DFT results

* Dy2Ni3B6 [Cmmm], (221) surface, ending in 2 B over B: r²SCAN out-of-plane displacement of outer boron atoms (positive away from the slab centre) -0.17 Å
* YIrInGa$_{4}$ [#123]: SevenNet-l3i5 (machine-learned potential) c$_{44}$ 23.92 GPa, polycrystalline Poisson's ratio ν (Hill average) 0.374, aggregate compressional wave velocity V$_{P}$ 3.964 km s⁻¹, transverse elastic wave velocity in the polycrystal 1.780 km s⁻¹, Debye temperature (elastic) 222.6 K
* tetragonal scheelite BiVO$_{4}$, bismuth interstitial: r2SCAN with HSE06 band edges transition level ε(3+/2+) measured from the VBM 2.56 eV, transition level ε(3+/2+) measured down from the CBM 0.72 eV
* c-In$_{2}$O$_{3}$, nitrogen-titanium pair (N$_{\mathrm{O}}$–Ti$_{\mathrm{In}}$): HSE (remark: N_O–Ti_In(+5) may not be converged) metastable transition level ε(5+/4+) measured from the VBM 0.83 eV, metastable transition level ε(5+/4+) measured down from the CBM 1.78 eV
* BaCaPdZn [R3m]: r2SCAN+rVV10 atomic volume 32 Å³/atom
* CsNpSbO$_{6}$ [#74]: r²SCAN atomic volume 17 Å³/atom
* Ag$_{2}$GeF$_{8}$ [#12]: r2SCAN+rVV10 convex hull distance ΔE$_{hull}$ 39 meV atom⁻¹, cohesive energy (E$_{coh}$) 3.50 eV/atom, crystallographic density D$_{x}$ 5.18 g/cm^3
* chalcopyrite CuBTe$_{2}$: r2SCAN+rVV10 crystallographic density D$_{x}$ 6.40 g/cm^3, cohesive energy (E$_{coh}$) 3.76 eV/atom
* Rb4MgBr6 [R-3c]: r2SCAN+rVV10 calculated E$_{g}$ 4.7 eV
* BaSe3 [P-421m]: r²SCAN n$_{o}$ 2.711, refractive index for polarisation parallel to the c-axis 2.654
* Li$_{2}$NiHfO$_{4}$ [#91], (111)-oriented surface: r2SCAN+U surface energy per unit area 1.2 J/m²
* LaHPo [#187], titanium replacing lanthanum: r2SCAN with HSE06 band edges spectral width of the emission at T = 300 K (h⁺ capture, initial q = 0) 0.47 eV
* BaSrAuO3 [C2/m]: r²SCAN EFG V$_{zz}$ (Ba) -4.50 ×10²¹ V/m², asymmetry parameter η of the Ba EFG tensor 0.79, magnitude of e²qQ/h at the Ba site 25.7 MHz, highest-frequency Ba NQR line 14.1 MHz, EFG V$_{zz}$ (Sr) -5.82 ×10²¹ V/m², asymmetry parameter η of the Sr EFG tensor 0.06
* Sr5Au2O8 [I4/mmm]: HSE calculated smallest valence-to-conduction band separation at the same k-point 2.98 eV, calculated SOC-corrected band gap 2.96 eV, calculated smallest same-k valence-to-conduction gap with SOC 2.96 eV
* In$_{4}$GeSb$_{2}$Po [#121]: r2SCAN+rVV10 intensity reflection coefficient at 450 nm 38 %, intensity reflection coefficient at 550 nm 40 %, intensity reflection coefficient at 633 nm 42 %, intensity reflection coefficient at 650 nm 43 %
* CoNi4Pd3 [Cmmm]: r²SCAN density of states within about 0.2 eV of the Fermi energy 1.009 states/eV per atom, spin polarisation in the vicinity of the Fermi level -72.73 %, maximum local spin moment 2.167 μB
* Ag2MnPuO6 [P-1]: r2SCAN+U magnetisation μ$_{0M}$ 0.47 T
* RuScBa$_{2}$O$_{6}$ [Fm-3m, #225]: r²SCAN first moment of the normalized barium partial phonon density of states 111 cm^-1, first moment of the normalized scandium partial phonon density of states 270 cm^-1, first moment of the normalized ruthenium partial phonon density of states 268 cm^-1, first moment of the normalized oxygen partial phonon density of states 389 cm^-1
* BaMnO$_{3}$ [#186]: r2SCAN+rVV10 E$_{form}$ -2.7 eV/atom
* EuBN$_{2}$ [#167], (01$\bar{1}$2)-oriented surface, outermost layer Eu, subsurface N: r²SCAN surface energy per unit area 1.2 J/m²
* Ga$_{4}$SbSi$_{3}$P$_{3}$N$_{12}$ [#218], (111)-oriented surface: r²SCAN (remark: may be polar) surface energy per unit area 2.2 J/m²
* Li4Rh2TlIn [P-4m2]: r²SCAN hyperbolic bandwidth 0.00 eV, mean imaginary part of the interband dielectric function from 800 to 2500 nm 30
* Sc$_{3}$Rh$_{2}$Pt [#123]: SevenNet-0 (machine-learned potential) (remark: without LO-TO splitting) highest-frequency Γ mode without LO–TO splitting 199 cm^-1
* K2SnCl6 [P21/c]: r2SCAN+rVV10 K$_{0}$ 16 GPa [measured: K2SnCl6 (Fm-3m): bulk modulus = 14.3 GPa]
* Gd$_{2}$Ge$_{2}$O$_{7}$ [#1]: r2SCAN and HSE06 (remark: signs depend on the cell's orientation) piezoelectric coefficient e21 -0.02 C/m2, piezoelectric coefficient e22 -0.14 C/m2, piezoelectric coefficient e23 0.44 C/m2, piezoelectric coefficient e24 -0.03 C/m2, piezoelectric coefficient e25 -0.01 C/m2, piezoelectric coefficient e26 0.24 C/m2
* amorphous silicon aluminum boron oxynitride (Si$_{0.59}$Al$_{0.35}$B$_{0.06}$O$_{1.013}$N$_{0.522}$): r2SCAN+rVV10 (remark: a learned potential made the glass) dens. 2.795 g/cm^3, Young's modulus of elasticity 140.090 GPa, average cation coordination number 4.042, avg. bond length 1.721 Å, E$_{form}$ -2.293 eV/atom
* Y$_{4}$Al$_{3}$Si [#44]: r²SCAN net magnetic moment μ 0.0 μB per atom
* Ca$_{3}$Cu$_{6}$Zn$_{2}$ [#229]: r²SCAN plasma energy ħω_p 4.29 eV, rms electron group velocity at E$_{F}$ 5.05 ×10⁵ m/s, ρ$_{0λ}$ product 14.4 ×10⁻¹⁶ Ω m²
* FeSn$_{2}$ [#12]: r²SCAN elastic stiffness constant C$_{44}$ 27.3 GPa, elastic stiffness constant C$_{55}$ 25.3 GPa, elastic stiffness constant C$_{66}$ 16.5 GPa, elastic stiffness constant C$_{15}$ -1.6 GPa, elastic stiffness constant C$_{25}$ 1.6 GPa, elastic stiffness constant C$_{35}$ -8.8 GPa
* BaCuO$_{2}$ [#63], at 600 K: r²SCAN median heat-carrier MFP 17 nm, median group velocity of heat-carrying phonons 2.5 km s⁻¹, thermal-conductivity-weighted median phonon lifetime 6.9 ps
* Sc$_{3}$Zr$_{2}$NbN$_{6}$ [#12]: r²SCAN EFG V$_{zz}$ (Zr) -1.32 ×10²¹ V/m², asymmetry parameter η of the Zr EFG tensor 0.08, magnitude of e²qQ/h at the Zr site 5.61 MHz, highest-frequency Zr NQR line 1.68 MHz, EFG V$_{zz}$ (Nb) -1.22 ×10²¹ V/m², asymmetry parameter η of the Nb EFG tensor 0.59
* LiNbO$_{2}$ [#194]: r²SCAN (remark: without LO-TO splitting) highest-frequency Γ mode without LO–TO splitting 715 cm^-1